DFT results

## P63/mmc TaS2(0001) on F-43m BN(110)
r2SCAN+rVV10 with HSE06 band edges results
remark: this method failed a lab check: a barrier's change between two metals on one substrate
Schottky barrier to the conduction band: 3.76 eV
Schottky barrier to the valence band: 2.04 eV

## VIr3 on InP(110)
r2SCAN with HSE06 band edges results
remark: this method failed its lab check
Schottky barrier to the conduction band: 0.38 eV
Schottky barrier to the valence band: 0.95 eV

## P42/mnm RuO2(100) on P63/mmc MoTe2(0001)
r2SCAN+rVV10 with HSE06 band edges results
remark: this method failed a lab check: a barrier's change between two metals on one substrate
Schottky barrier to the conduction band: 0.982 eV
Schottky barrier to the valence band: 0.227 eV

## Cd2SeTe(110) with a Ti3Au overlayer
r2SCAN with HSE06 band edges results
remark: this method failed its lab check
Schottky barrier to the conduction band: -0.44 eV
Schottky barrier to the valence band: 1.54 eV

## ZnO(10-10) with a RhTe2 overlayer
r2SCAN with HSE06 band edges results
remark: this method failed its lab check
Schottky barrier to the conduction band: 0.72 eV
Schottky barrier to the valence band: 1.78 eV

## Co2FeAl(110)/Cu2S(100)
r2SCAN+rVV10 with HSE06 band edges results
remark: this method failed a lab check: a barrier's change between two metals on one substrate
Schottky barrier to the conduction band: 0.70 eV
Schottky barrier to the valence band: 0.61 eV

## Fe3Al2Si4(010)/Sb2Se3(100)
r2SCAN+rVV10 with HSE06 band edges results
remark: this method failed a lab check: a barrier's change between two metals on one substrate
Schottky barrier to the conduction band: 0.494 eV
Schottky barrier to the valence band: 0.846 eV

## 6H-SiC(000-1) with a ZrFe2 overlayer
r2SCAN with HSE06 band edges results
remark: this method failed its lab check
Schottky barrier to the conduction band: 1.35 eV
Schottky barrier to the valence band: 1.56 eV

## Re(0001)/WSi2N4 monolayer junction
r2SCAN+rVV10 with HSE06 band edges results
remark: this method failed a lab check: a barrier's change between two contacts, against spectra
Schottky barrier to the conduction band: 0.898 eV
Schottky barrier to the valence band: 1.796 eV

## LaRu2(111)/Ga4GeO8(20-1)
r2SCAN+rVV10 with HSE06 band edges results
remark: this method failed a lab check: a barrier's change between two metals on one substrate
Schottky barrier to the conduction band: 0.265 eV
Schottky barrier to the valence band: 3.98 eV

## P-6m2 NbN(10-10) on Fm-3m CaO(100), fit 2
r2SCAN+rVV10 with HSE06 band edges results
remark: this method failed a lab check: a barrier's change between two metals on one substrate
Schottky barrier to the conduction band: 4.51 eV
Schottky barrier to the valence band: 0.806 eV

## Cr2AlC(0001)/MgAl2O4(111)
r2SCAN+rVV10 with HSE06 band edges results
remark: this method failed a lab check: a barrier's change between two metals on one substrate
Schottky barrier to the conduction band: 2.18 eV
Schottky barrier to the valence band: 5.09 eV

## TiC(100)/PdS2 monolayer junction
r2SCAN+rVV10 with HSE06 band edges results
remark: this method failed a lab check: a barrier's change between two contacts, against spectra
Schottky barrier to the conduction band: 0.568 eV
Schottky barrier to the valence band: 1.669 eV

## Pm-3m NbIr3(110) on P-3m1 SrMg2As2(0001)
r2SCAN+rVV10 with HSE06 band edges results
remark: this method failed a lab check: a barrier's change between two metals on one substrate
Schottky barrier to the conduction band: 0.78 eV
Schottky barrier to the valence band: 1.08 eV

## Au(110)/SiGe(110)
r2SCAN+rVV10 with HSE06 band edges results
remark: this method failed a lab check: a barrier's change between two metals on one substrate
Schottky barrier to the conduction band: 0.762 eV
Schottky barrier to the valence band: 0.246 eV

## Pm-3n V3Sn(100) on R-3c InF3(10-14)
r2SCAN+rVV10 with HSE06 band edges results
remark: this method failed a lab check: a barrier's change between two metals on one substrate
Schottky barrier to the conduction band: 0.626 eV
Schottky barrier to the valence band: 5.81 eV

## FeNi3(110)/MgO(100)
r2SCAN+rVV10 with HSE06 band edges results
remark: this method failed a lab check: a barrier's change between two metals on one substrate
Schottky barrier to the conduction band: 3.28 eV
Schottky barrier to the valence band: 3.41 eV

## In(001)/phosphorene monolayer junction
r2SCAN+rVV10 with HSE06 band edges results
remark: this method failed a lab check: a barrier's change between two contacts, against spectra
Schottky barrier to the conduction band: 0.313 eV
Schottky barrier to the valence band: 1.205 eV

## Si(001) with a Lu3Si5 overlayer, with interfacial Ga
r2SCAN with HSE06 band edges results
remark: this method failed its lab check
Schottky barrier to the conduction band: 0.06 eV
Schottky barrier to the valence band: 1.06 eV

## PtCoO2(0001)/Lu2Sn2O7(110)
r2SCAN+rVV10 with HSE06 band edges results
remark: this method failed a lab check: a barrier's change between two metals on one substrate
Schottky barrier to the conduction band: 1.51 eV
Schottky barrier to the valence band: 2.94 eV

## NiAl(110)/KTbS2(10-14)
r2SCAN+rVV10 with HSE06 band edges results
remark: this method failed a lab check: a barrier's change between two metals on one substrate; 4f levels left out
Schottky barrier to the conduction band: 1.15 eV
Schottky barrier to the valence band: 1.99 eV

## Nb(110)/Sb2Te3 monolayer junction
r2SCAN+rVV10 with HSE06 band edges results
remark: the sheet didn't stay whole; this method failed a lab check: a barrier's change between two contacts, against spectra
Schottky barrier to the conduction band: 0.028 eV
Schottky barrier to the valence band: 0.706 eV

## Y2BiO2(103)/InGaP2(100) [zincblende (110)]
r2SCAN+rVV10 with HSE06 band edges results
remark: this method failed a lab check: a barrier's change between two metals on one substrate
Schottky barrier to the conduction band: 1.21 eV
Schottky barrier to the valence band: 0.57 eV

## LaMg2(100)/LaOBr(001)
r2SCAN+rVV10 with HSE06 band edges results
remark: this method failed a lab check: a barrier's change between two metals on one substrate
Schottky barrier to the conduction band: 0.47 eV
Schottky barrier to the valence band: 4.55 eV

## 3C-SiC(001) with a Mo2B overlayer
r2SCAN with HSE06 band edges results
remark: this method failed its lab check
Schottky barrier to the conduction band: 0.51 eV
Schottky barrier to the valence band: 1.71 eV

## Cd(10-10)/MoSi2N4 monolayer junction
r2SCAN+rVV10 with HSE06 band edges results
remark: this method failed a lab check: a barrier's change between two contacts, against spectra
Schottky barrier to the conduction band: 0.336 eV
Schottky barrier to the valence band: 2.04 eV

## P63mc MoN(10-10) on Fd-3m Si(110)
r2SCAN+rVV10 with HSE06 band edges results
remark: this method failed a lab check: a barrier's change between two metals on one substrate
Schottky barrier to the conduction band: 0.251 eV
Schottky barrier to the valence band: 0.865 eV

## YIr2(100)/CoAsS(010)
r2SCAN+rVV10 with HSE06 band edges results
remark: this method failed a lab check: a barrier's change between two metals on one substrate
Schottky barrier to the conduction band: 0.73 eV
Schottky barrier to the valence band: 1.06 eV

## Zr(10-10)/tetragonal ZrO2(001)
r2SCAN+rVV10 with HSE06 band edges results
remark: this method failed a lab check: a barrier's change between two metals on one substrate
Schottky barrier to the conduction band: 0.961 eV
Schottky barrier to the valence band: 4.73 eV
measured: Zr on ZrO2: Schottky barrier for electrons = 1.8 eV (passive film grown on the metal, in electrolyte, internal photoemission)

## SiGe(110) with a Ti3Pd5 overlayer
r2SCAN with HSE06 band edges results
remark: this method failed its lab check
Schottky barrier to the conduction band: 0.63 eV
Schottky barrier to the valence band: 0.40 eV

## Ge(111) with a Pt3Si overlayer
r2SCAN with HSE06 band edges results
Schottky barrier to the conduction band: 0.718 eV
Schottky barrier to the valence band: -0.0659 eV

## Ti5Al2C3(0001)/Lu2WO6(101)
r2SCAN+rVV10 with HSE06 band edges results
remark: this method failed a lab check: a barrier's change between two metals on one substrate
Schottky barrier to the conduction band: 0.398 eV
Schottky barrier to the valence band: 4.34 eV